Calculated properties

Calculations on TiSn₂O₄ in Pbam with r2SCAN+rVV10 yield a total spin moment of 0.00 μB per formula unit.

With r²SCAN, we obtain for Mg₂ZnCo₂O₅ in Imm2 (remark: another spin order may be lower) a total spin moment of 6.0 μB per formula unit.